* NaIn2GaI4 in P2/m, no. 10: GAM volume of the conventional unit cell (8 atoms) 352.4 Å³
* NbAuAl in P-6m2, no. 187: WC volume of the conventional unit cell (Z = 1) 49.90 Å³
* Tm5ZrMnCo9Si2 in R3m, no. 160: r2SCAN volume of the conventional unit cell (hexagonal axes) 815.4 Å³, number of atoms in the cell 54
* Li2CaB6Te2 in Cm: r2SCAN+rVV10 volume of the conventional unit cell (22 atoms) 356.6 Å³, volume per atom 16.21 Å³
* LaPtAuZn2 in P4/nmm, no. 129: PBEsol volume of the conventional unit cell (10 atoms) 194.2 Å³
* TlNiRhCl6 in P-31m, no. 162: rev-vdW-DF2 volume of the conventional unit cell 459.6 Å³, number of formula units Z 2
* LiSnBi3 in P21/m: r2SCAN+rVV10 volume of the conventional unit cell (10 atoms) 291.8 Å³
* WMoSe4 in Pmma, no. 51: rVV10 volume of the conventional unit cell (12 atoms) 257.8 Å³, volume per atom 21.48 Å³
* TiNbGe4 in F222, no. 22: PBEsol volume of the conventional unit cell (24 atoms) 376.6 Å³, volume per atom 15.69 Å³
* Hf2InN in P63/mmc, no. 194: PET-MAD-S 1.6 (machine-learned potential) volume of the conventional unit cell (Z = 2) 134.9 Å³
* KLa2TaS4O2 in P-1: vdW-DF2 volume of the conventional unit cell 242.8 Å³, number of formula units Z 1, volume per atom 24.28 Å³
* CaGdAlO4 in Aem2: r2SCAN volume of the conventional unit cell 318.6 Å³, number of atoms in the cell 28